Formula & Symmetry & Method & Wire-grid polarisation extinction ratio for 365 nm light [dB] & Transmission of the wire grid at 365 nm [%] \\
\hline
AgHgAsO₄ & Fdd2, orthorhombic & Meep, on r²SCAN+rVV10 & 5.1 & 83 \\